DFT results

According to r²SCAN, RaH2SiP4O14 (P-1) has a field gradient Vzz (Si) of -0.36 ×10²¹ V/m² and a field gradient's asymmetry (Si) of 0.97.

According to r²SCAN, RbPdPu2S4 (Cmcm) has a field gradient Vzz (Rb) of -1.97 ×10²¹ V/m², a field gradient's asymmetry (Rb) of 0.15, a quadrupole coupling size (Rb) of 6.36 MHz and a highest NQR line (Rb) of 3.19 MHz.

According to r²SCAN, AgP3O9 (C2221) has a field gradient Vzz (Ag) of 1.03 ×10²¹ V/m² and a field gradient's asymmetry (Ag) of 0.19.

At the r²SCAN level, Zr2CrNiIr2Al2 (P-4m2) shows a field gradient Vzz (Zr) of -2.59 ×10²¹ V/m², a field gradient's asymmetry (Zr) of 0.18, a quadrupole coupling size (Zr) of 11.0 MHz, a highest NQR line (Zr) of 3.28 MHz, a field gradient Vzz (Cr) of 0.52 ×10²¹ V/m² and a field gradient's asymmetry (Cr) of 0.00.

According to r2SCAN+U, MgThNpO6 (P-31c) has a field gradient Vzz (Mg) of 0.27 ×10²¹ V/m², a field gradient's asymmetry (Mg) of 0.00, a quadrupole coupling size (Mg) of 1.28 MHz, a highest NQR line (Mg) of 0.385 MHz, a field gradient Vzz (Th) of -12.7 ×10²¹ V/m² and a field gradient's asymmetry (Th) of 0.00.

According to r²SCAN, MgCdZn2S4 (I-42m) has a field gradient Vzz (Zn) of 1.14 ×10²¹ V/m², a field gradient's asymmetry (Zn) of 0.00, a quadrupole coupling size (Zn) of 3.35 MHz, a highest NQR line (Zn) of 1.01 MHz, a field gradient Vzz (S) of -4.25 ×10²¹ V/m² and a field gradient's asymmetry (S) of 0.33.

At the r²SCAN level, K3Au5Tl (Imma) shows a field gradient Vzz (Tl) of 21.1 ×10²¹ V/m² and a field gradient's asymmetry (Tl) of 0.49.

According to r²SCAN, SrBeAs2 (Fmm2) has a field gradient Vzz (Sr) of -0.84 ×10²¹ V/m², a field gradient's asymmetry (Sr) of 0.37, a quadrupole coupling size (Sr) of 6.18 MHz, a highest NQR line (Sr) of 1.02 MHz and a field gradient Vzz (Be) of -0.01 ×10²¹ V/m².

According to r²SCAN, ordered La3In0.8Ga0.2 (P4/mmm) has a field gradient Vzz (Ga) of -1.07 ×10²¹ V/m², a field gradient's asymmetry (Ga) of 0.00, a quadrupole coupling size (Ga) of 4.42 MHz and a highest NQR line (Ga) of 2.21 MHz.

According to r²SCAN, LaY2Mg (Immm) has a field gradient Vzz (Mg) of -0.30 ×10²¹ V/m², a field gradient's asymmetry (Mg) of 0.56, a quadrupole coupling size (Mg) of 1.43 MHz and a highest NQR line (Mg) of 0.408 MHz.

At the r²SCAN level, ScTa4B6 (Cmmm) shows a field gradient Vzz (Sc) of 1.13 ×10²¹ V/m², a field gradient's asymmetry (Sc) of 0.19, a quadrupole coupling size (Sc) of 6.03 MHz and a highest NQR line (Sc) of 1.29 MHz.

According to r²SCAN, Cr3P (Pm-3n) has a field gradient Vzz (Cr) of -2.07 ×10²¹ V/m², a field gradient's asymmetry (Cr) of 0.00, a quadrupole coupling size (Cr) of 7.50 MHz, a highest NQR line (Cr) of 3.75 MHz and a field gradient Vzz (P) of 0.01 ×10²¹ V/m².

At the r²SCAN level, Mg5HfRh6 (Cmmm) shows a field gradient Vzz (Hf) of -0.77 ×10²¹ V/m², a field gradient's asymmetry (Hf) of 0.53, a quadrupole coupling size (Hf) of 62.6 MHz and a highest NQR line (Hf) of 13.0 MHz.

At the r²SCAN level, Sr3Ni4In2 (C2/m) shows a field gradient Vzz (In) of 16.9 ×10²¹ V/m², a field gradient's asymmetry (In) of 0.15, a quadrupole coupling size (In) of 315 MHz and a highest NQR line (In) of 52.4 MHz.

According to r2SCAN+rVV10, Ba3CeCrS6 (R-3c) has a field gradient Vzz (Ba) of -6.32 ×10²¹ V/m², a field gradient's asymmetry (Ba) of 0.94, a quadrupole coupling size (Ba) of 36.1 MHz, a highest NQR line (Ba) of 20.5 MHz, a field gradient Vzz (Cr) of -0.57 ×10²¹ V/m² and a field gradient's asymmetry (Cr) of 0.00.

At the r²SCAN level, BaPtO3 (P63mc) shows a field gradient Vzz (Ba) of 8.05 ×10²¹ V/m², a field gradient's asymmetry (Ba) of 0.00, a quadrupole coupling size (Ba) of 45.9 MHz, a highest NQR line (Ba) of 23.0 MHz, a field gradient Vzz (O) of -13.1 ×10²¹ V/m² and a field gradient's asymmetry (O) of 0.31.

According to r²SCAN, Li2Mg2NiRhIn2 (P-4m2) has a field gradient Vzz (Mg) of 0.34 ×10²¹ V/m², a field gradient's asymmetry (Mg) of 0.94, a quadrupole coupling size (Mg) of 1.64 MHz, a highest NQR line (Mg) of 0.439 MHz, a field gradient Vzz (Rh) of -0.60 ×10²¹ V/m² and a field gradient's asymmetry (Rh) of 0.00.

According to r²SCAN, Fe2Zn (P-3m1) has a field gradient Vzz (Fe) of -1.42 ×10²¹ V/m², a field gradient's asymmetry (Fe) of 0.00, a field gradient Vzz (Zn) of 2.98 ×10²¹ V/m², a field gradient's asymmetry (Zn) of 0.00, a quadrupole coupling size (Zn) of 8.78 MHz and a highest NQR line (Zn) of 2.63 MHz.

According to r²SCAN, Y4SiSe2S (P2/m) has a field gradient Vzz (Si) of 0.19 ×10²¹ V/m², a field gradient's asymmetry (Si) of 0.02, a field gradient Vzz (S) of -1.19 ×10²¹ V/m², a field gradient's asymmetry (S) of 0.17, a quadrupole coupling size (S) of 2.00 MHz and a highest NQR line (S) of 1.01 MHz.

At the r²SCAN level, MgCu4P3 (P4/mmm) shows a field gradient Vzz (Mg) of -0.32 ×10²¹ V/m², a field gradient's asymmetry (Mg) of 0.00, a quadrupole coupling size (Mg) of 1.53 MHz, a highest NQR line (Mg) of 0.460 MHz, a field gradient Vzz (Cu) of 1.25 ×10²¹ V/m² and a field gradient's asymmetry (Cu) of 0.95.

According to r2SCAN+rVV10, RbHg2Cl5 (P21/m) has a field gradient Vzz (Rb) of 2.71 ×10²¹ V/m², a field gradient's asymmetry (Rb) of 0.27, a quadrupole coupling size (Rb) of 8.74 MHz and a highest NQR line (Rb) of 4.42 MHz.

At the r²SCAN level, Sc2CoInC (P4/mmm) shows a field gradient Vzz (C) of -0.37 ×10²¹ V/m² and a field gradient's asymmetry (C) of 0.28.

According to r2SCAN+rVV10, Rb2OsBr4F2 (C2/m) has a field gradient Vzz (Rb) of 2.14 ×10²¹ V/m², a field gradient's asymmetry (Rb) of 0.31, a quadrupole coupling size (Rb) of 6.92 MHz, a highest NQR line (Rb) of 3.51 MHz, a field gradient Vzz (Br) of 37.6 ×10²¹ V/m² and a field gradient's asymmetry (Br) of 0.25.

According to r²SCAN, Zr6RhSn2 (P-62m) has a field gradient Vzz (Rh) of 20.1 ×10²¹ V/m², a field gradient's asymmetry (Rh) of 0.00, a field gradient Vzz (Sn) of 15.7 ×10²¹ V/m² and a field gradient's asymmetry (Sn) of 0.00.

According to r²SCAN, HoMn2Ge2 (I4/mmm) has a field gradient Vzz (Mn) of -0.20 ×10²¹ V/m², a field gradient's asymmetry (Mn) of 0.27, a quadrupole coupling size (Mn) of 1.57 MHz, a highest NQR line (Mn) of 0.465 MHz, a field gradient Vzz (Ge) of 8.87 ×10²¹ V/m² and a field gradient's asymmetry (Ge) of 0.00.

At the r²SCAN level, Zr2Pd2CuAgIn2 (P-4m2) shows a field gradient Vzz (Zr) of -0.93 ×10²¹ V/m², a field gradient's asymmetry (Zr) of 0.02, a quadrupole coupling size (Zr) of 3.96 MHz, a highest NQR line (Zr) of 1.19 MHz, a field gradient Vzz (Cu) of 0.11 ×10²¹ V/m² and a field gradient's asymmetry (Cu) of 0.00.

According to r²SCAN, BaNi2Sb2 (I4/mmm) has a field gradient Vzz (Ba) of -2.87 ×10²¹ V/m², a field gradient's asymmetry (Ba) of 0.00, a quadrupole coupling size (Ba) of 16.4 MHz, a highest NQR line (Ba) of 8.19 MHz, a field gradient Vzz (Ni) of 0.42 ×10²¹ V/m² and a field gradient's asymmetry (Ni) of 0.00.

At the r²SCAN level, Na4Pd(PO4)2 (C2/m) shows a field gradient Vzz (P) of 3.48 ×10²¹ V/m² and a field gradient's asymmetry (P) of 0.69.

At the r²SCAN level, Sr2TiPt4Ge3 (P-4m2) shows a field gradient Vzz (Sr) of 2.65 ×10²¹ V/m², a field gradient's asymmetry (Sr) of 0.38, a quadrupole coupling size (Sr) of 19.5 MHz, a highest NQR line (Sr) of 3.22 MHz, a field gradient Vzz (Ti) of 0.91 ×10²¹ V/m² and a field gradient's asymmetry (Ti) of 0.00.

According to r²SCAN, Ti5Mn2Ga (I4/mmm) has a field gradient Vzz (Mn) of 1.92 ×10²¹ V/m², a field gradient's asymmetry (Mn) of 0.00, a quadrupole coupling size (Mn) of 15.3 MHz, a highest NQR line (Mn) of 4.59 MHz, a field gradient Vzz (Ga) of 4.08 ×10²¹ V/m² and a field gradient's asymmetry (Ga) of 0.00.

At the r²SCAN level, Cu8TeS4 (Cm) shows a field gradient Vzz (Te) of -16.6 ×10²¹ V/m² and a field gradient's asymmetry (Te) of 0.94.

According to r²SCAN, BaCa2LaAu (P4/mmm) has a field gradient Vzz (Ba) of 1.37 ×10²¹ V/m², a field gradient's asymmetry (Ba) of 0.00, a quadrupole coupling size (Ba) of 7.81 MHz, a highest NQR line (Ba) of 3.91 MHz, a field gradient Vzz (Ca) of -5.04 ×10²¹ V/m² and a field gradient's asymmetry (Ca) of 0.09.